DFT results

At the evGW0@PBEsol level, PbBr3 (C2/m) shows a computed min. direct gap of 3.639 eV.